Computed values

We ran r2SCAN+U on Rb2Cr2O(AsO4)2 (Pnma) and found that its magnetisation is 0.077 T.